First-principles data

| crystal | functional | remark | real part of the refractive index at 1550 nm |
|---|---|---|---|
| As₀.₁₁Te₀.₅Se₀.₃₉ glass | r2SCAN with HSE06's shift | a learned potential made the glass | 4.223 |
| Ge₀.₀₅Sb₀.₃₁Te₀.₄₁S₀.₂₃ glass | r2SCAN with HSE06's shift | a learned potential made the glass | 4.122 |
| Sb₀.₁₆Te₀.₆₉Se₀.₁₅ glass | r2SCAN with HSE06's shift | a learned potential made the glass | 4.720 |
| In₀.₁₉Ge₀.₃₈Te₀.₄₃ glass | r2SCAN with HSE06's shift | a learned potential made the glass | 4.794 |
| Ge₀.₅Te₀.₂₁Se₀.₂₉ glass | r2SCAN with HSE06's shift | a learned potential made the glass | 4.111 |
| Ge₀.₂₆Si₀.₃₄Te₀.₄ glass | r2SCAN with HSE06's shift | a learned potential made the glass | 4.100 |
| In₀.₀₅Ge₀.₃₆Se₀.₅₉ glass | r2SCAN with HSE06's shift | a learned potential made the glass | 2.818 |
| In₀.₁₉Ge₀.₁₃Se₀.₆₈ glass | r2SCAN with HSE06's shift | a learned potential made the glass | 2.669 |